DFT results

Crystal & Space group & Functional & Result \\
\hline
InGe$_{2}$P & Cm, #8 & r2SCAN+rVV10 & magnetic moment 0.00 μB/formula unit \\
CsHBr$_{2}$ & Immm, #71 & PBE0 & net moment 0.00 μB/formula unit \\
Br₃ClCuMg & Cm & DFT-LDA & magnetic moment 0.00 μB per formula unit \\
Hf$_{3}$ZnO & Cmcm, #63 & r2SCAN+rVV10 & magnetic moment per formula unit 0.00 μB \\
YInF$_{6}$ & R-3, #148 & r2SCAN meta-GGA & net moment 0.00 μB/formula unit \\
orthorhombic NaMnO$_{2}$ & - & r2SCAN+U & total magnetic moment 0.00 μB per formula unit \\
Fe$_{8}$Co$_{2}$Ga & C2/m, #12 & r2SCAN meta-GGA & magnetic moment 24.93 μB/formula unit \\
TlGa$_{2}$S$_{2}$ & P-6m2, #187 & r2SCAN+rVV10 & total spin moment per formula unit 0.00 μB \\